Simulation summary

At the PET-OMat-S (machine-learned potential) level, Cd<sub>3</sub>PtSe<sub>3</sub>Te [P4/mmm, tetragonal] shows a unit cell volume of 186.1 Å³, a number of formula units Z of 1 and a volume per atom of 23.26 Å³.
According to r²SCAN+rVV10, AmSe<sub>2</sub>Cl<sub>2</sub> [C2/m, monoclinic] has a unit cell volume of 610.8 Å³ and a number of formula units Z of 4.
At the DFT (r2SCAN) level, NbBa<sub>2</sub>S<sub>4</sub> [I4/mmm, tetragonal] shows a unit cell volume of 368.1 Å³ and a number of atoms in the cell of 14.
According to hybrid DFT (HSE06), TeO<sub>2</sub> [Pmc2<sub>1</sub>, orthorhombic] has a unit cell volume (12 atoms) of 194.6 Å³.
According to PET-MAD-S 1.6 (machine-learned potential), sulvanite Cu3NbTe4 [P-43m] has a unit cell volume of 211.9 Å³ and a number of atoms in the cell of 8.
At the SOGGA level, Cu<sub>3</sub>HfS<sub>4</sub> [P-43m, cubic] shows a unit cell volume of 159.8 Å³ and a number of formula units Z of 1.
At the r²SCAN+rVV10 level, NiIrPS3 [P21] shows a unit cell volume of 181.3 Å³, a number of atoms in the cell of 12 and a volume per atom of 15.11 Å³.
At the SevenNet-0 (machine-learned potential) level, LuTlSe2 [R-3m] shows a unit cell volume (hexagonal axes) of 341.5 Å³ and a number of formula units Z of 3.
At the DFT (r2SCAN) level, CaSi<sub>2</sub> [I4<sub>1</sub>/amd, tetragonal] shows a unit cell volume of 245.4 Å³, a number of atoms in the cell of 12 and a volume per atom of 20.45 Å³.
According to r²SCAN+D4, LaBiOSe2 [P4/nmm] has a unit cell volume (Z = 2) of 250.0 Å³.
According to vdW-DF3-opt2, TiNb<sub>3</sub>Ta<sub>4</sub> [P4/mmm, tetragonal] has a unit cell volume (8 atoms) of 141.0 Å³.
According to PBEsol+D3(BJ), Cd<sub>3</sub>Se<sub>2</sub>Te [P3m1, trigonal] has a unit cell volume of 173.4 Å³, a number of formula units Z of 1 and a volume per atom of 28.89 Å³.